With HSE06 on a learned potential's paths, we obtain for Cu vacancy migration in Cu2Nb8O21 (space group C2/m) (ion charge: 1, path: the easiest) a migration barrier of 1.11 eV.
Calculations on Cu migration by the interstitial mechanism in GeO2 (α-quartz, charge +1) with HSE06 (remark: this method missed its lab check) yield a migration energy E_m parallel to [0 0 1] of 0.15 eV.
With RPA+ on HSE06's orbitals, we obtain for diffusion of Ti-site Hf via Ti vacancies in anatase TiO2 (4- charge state) (remark: The r2SCAN search in 216 sites also met a path whose top is at only about 2.3 eV; this method missed its lab check) a diffusion barrier in the (1 0 -1) plane of 2.85 eV.
With HSE06, we obtain for Au migration by the interstitial mechanism in Cu2O (space group Pn-3m) (cuprite, charge -1) (remark: The lowest form's or the saddle's largest moves, in the smaller cell and then in HSE06, add up to over 0.8 Å, so HSE06's value is less sure) a barrier to long-range migration in three dimensions of 0.71 eV.
With r2SCAN, we obtain for As migration by the interstitial mechanism in Ga2O3 (space group C2/m) (β-phase, charge +5) (remark: r2SCAN's barrier changed by +0.31 eV from the smaller supercell to the larger, so it may not be converged in the cell's size; In r2SCAN a form with the displaced host atom further from the guest, or the host further rearranged, lies up to 0.4 eV below the lowest compact form) an E_mig along [0 0 1] of 1.36 eV and an upper limit on E_mig for 3D diffusion of 2.39 eV.
With HSE06, we obtain for O migration by the interstitial mechanism in SiC (3C, charge 0) (remark: r2SCAN's barrier changed by +0.33 eV from the smaller supercell to the larger, so it may not be converged in the cell's size; r2SCAN's value in the smaller cell, where this and the later corrections are taken, differs from the larger cell's by 0.26 eV; this method missed its lab check) an E_mig for diffusion in three dimensions of 3.13 eV.
With r2SCAN, we obtain for In interstitial migration in GaP (1+ charge state) a barrier to long-range migration in three dimensions of 1.20 eV.
With HSE06, we obtain for Li interstitial migration in α-quartz SiO2 (1+ charge state) (remark: this method missed its lab check) a migration energy E_m parallel to [0 0 1] of 0.15 eV.
Calculations on He migration by the interstitial mechanism in CdTe (zinc-blende, charge 0) with RPA+ on r²SCAN's orbitals (remark: this method missed its lab check) yield an E_mig for diffusion in three dimensions of 0.40 eV.
With r2SCAN, we obtain for diffusion of As-site Se via As vacancies in ordered zinc-blende InGaAs2 (2+ charge state) (remark: The guest and the vacancy have formal charges of one sign, so they may repel, and be kept together only by the definition; this method missed its lab check) a diffusion barrier in the (0 0 1) plane of 2.46 eV.
Calculations on Na interstitial migration in GaN (1+ charge state) with RPA+ on r²SCAN's orbitals (remark: this method missed its lab check) yield a migration energy E_m parallel to [0 0 1] of 2.54 eV.
With r2SCAN, we obtain for Zn interstitial migration in rhombohedral YOF (2+ charge state) a migration energy in the (0 0 1) plane of 2.62 eV and an upper limit on E_mig for 3D diffusion of 3.12 eV.
Calculations on Fe migration by the interstitial mechanism in HfO2 (space group Pca21) (polar orthorhombic, charge +3, unpaired electrons: 1) with r2SCAN (remark: If the spin changes on the way, to 5 unpaired electrons, the barrier in r2SCAN could be as low as 2.20 eV; If the spin changes on the way, to 5 unpaired electrons, the barrier in HSE06 could be as low as 2.04 eV; If the spin changes on the way, to 3 unpaired electrons, the barrier in r2SCAN in the smaller cell could be as low as 2.30 eV) yield an E_mig along [0 0 1] of 3.11 eV and a (0 1 0) in-plane migration barrier (upper bound) of 3.51 eV.
With HSE06, we obtain for As interstitial migration in Si (1- charge state) a barrier to long-range migration in three dimensions of 0.66 eV.
Calculations on Cl interstitial migration in zinc-blende BN (1+ charge state) with RPA+ on r²SCAN's orbitals (remark: this method missed its lab check) yield an E_mig for diffusion in three dimensions of 2.68 eV.
Calculations on Hf interstitial migration in wurtzite BeO (2+ charge state) with r2SCAN yield a migration energy in the (0 0 1) plane of 2.20 eV and an upper limit on E_mig for 3D diffusion of 2.51 eV.
With r²SCAN on a learned potential's paths, we obtain for Cu vacancy migration in Bi2CuO4 (space group P4/ncc) (ion charge: 2, path: the easiest) a migration barrier of 1.69 eV.
With r²SCAN+rVV10 on a learned potential's paths, we obtain for Cd vacancy migration in greenockite (CdS) (ion charge: 2, path: the easiest) a migration barrier of 0.78 eV.
Calculations on Hf interstitial migration in tetragonal SnO (2+ charge state) with r2SCAN (remark: r2SCAN's barrier changed by +0.37 eV from the smaller supercell to the larger, so it may not be converged in the cell's size; In r2SCAN a form with the displaced host atom further from the guest, or the host further rearranged, lies up to 0.5 eV below the lowest compact form) yield a migration energy in the (0 0 1) plane of 2.23 eV.
With RPA+ on HSE06's orbitals, we obtain for Ag migration by the interstitial mechanism in LaAlO3 (rhombohedral, charge +2, unpaired electrons: 1) (remark: The program warned of lost_moment; this method missed its lab check) an E_mig for diffusion in three dimensions of 1.88 eV.
With r2SCAN, we obtain for W interstitial migration in Ge (neutral charge state) (remark: At the highest saddle the closed shell isn't the lowest electronic state; If the spin changes on the way, to 2 unpaired electrons, the barrier in r2SCAN in the smaller cell could be as low as 0.76 eV; If the spin changes on the way, to 4 unpaired electrons, the barrier in r2SCAN in the smaller cell could be as low as 0.84 eV) a barrier to long-range migration in three dimensions of 1.14 eV.
Calculations on Sn interstitial migration in zinc-blende BAs (2+ charge state) with HSE06 (remark: r2SCAN's barrier changed by +1.13 eV from the smaller supercell to the larger, so it may not be converged in the cell's size; In r2SCAN the search met a form with two or more host atoms on other elements' sites, 2.9 eV under the path's top) yield a barrier to long-range migration in three dimensions of 3.09 eV.
Calculations on F migration by the vacancy mechanism in In2O3 (space group Ia-3) (bixbyite, on O's site, paired with a vacancy of O, charge +3) with r2SCAN (remark: The guest and the vacancy have formal charges of one sign, so they may repel, and be kept together only by the definition) yield a barrier to long-range migration in three dimensions of 1.07 eV and a maximum E_saddle among steps that move the dopant of 0.88 eV.
Calculations on Li migration by the vacancy mechanism in hexagonal Li2O2 (space group P63/mmc) (charge: 1, path: the easiest) with HSE06 on a learned potential's paths yield a migration barrier of 0.35 eV.